DFT results

We ran r2SCAN+rVV10 on anatase TiO2 and found that its magnetic moment per formula unit is 0.00 μB. We ran r2SCAN on Dy2Pd2Cd in P4/mbm (remark: 4f moments left out) and found that its magnetic moment is 0.00 μB per formula unit. When Tl2GeTe3 in Pnma is calculated with HSEsol, the net moment is 0.00 μB/formula unit. We ran mBEEF on MoWIr2Co4 in No. 38 (remark: another spin order may be lower) and found that its magnetic moment is 3.49 μB per formula unit.